Simulation summary

r²SCAN+U gives Ba2 Lu1 O6 U1 (I4/m, #87) a cell volume V (20 atoms) of 322.4 Å³.
WC gives Na2CAs2 (I4/mmm) a cell volume V (10 atoms) of 318.8 Å³.
PET-OMat-S (machine-learned potential) gives Al14 Ni1 Pt1 (Cmmm, #65) a cell volume V of 495.3 Å³, a number of formula units Z of 2 and a volume per atom of 15.48 Å³.
r2SCAN gives N3 Ti1 W1 (Imm2, #44) a cell volume V (Z = 2) of 108.9 Å³.
Stillinger-Weber (force field) predicts that Hg2 S1 Se1 Te2 Zn2 (Fmm2, #42) has a cell volume V of 869.9 Å³, a number of formula units Z of 4 and a volume per atom of 27.18 Å³.
PET-MAD-S 1.6 (machine-learned potential) predicts that Ga5P3As2 (R3m) has a cell volume V (hexagonal axes) of 636.9 Å³ and a number of atoms in the cell of 30.
HSE06 predicts that Lu2O2Se (P-3m1) has a cell volume V of 81.70 Å³ and a number of formula units Z of 1.
r²SCAN+rVV10 predicts that Ba1 Cu1 In1 Se3 (Cmcm, #63) has a cell volume V of 589.0 Å³ and a number of formula units Z of 4.
r²SCAN+rVV10 gives Hf3 N1 Zr1 (Cm, #8) a cell volume V (20 atoms) of 372.8 Å³.
SevenNet-l3i5 (machine-learned potential) predicts that As2 Ga3 Sb1 (P3m1, #156) has a cell volume V (6 atoms) of 153.6 Å³.
PBEsol gives Au1 Ba2 P1 (Fm3̄m, #225) a cell volume V of 462.8 Å³ and a number of atoms in the cell of 16.
r2SCAN predicts that Ge1 Ni1 Sn2 Sr1 (I4mm, #107) has a cell volume V of 225.8 Å³, a number of atoms in the cell of 10 and a volume per atom of 22.58 Å³.
r2SCAN gives TcIrPtBe (P4mm) a cell volume V of 50.80 Å³ and a number of atoms in the cell of 4.
PET-OMat-S (machine-learned potential) predicts that In1 Pt2 Y2 (Immm, #71) has a cell volume V of 223.3 Å³, a number of formula units Z of 2 and a volume per atom of 22.33 Å³.
HSE06 predicts that N2 Na1 P1 (Fd3̄m, #227) has a cell volume V of 394.7 Å³ and a number of formula units Z of 8.
HSE06 predicts that NbNi2Si2 (I4/mmm) has a cell volume V (Z = 2) of 126.6 Å³.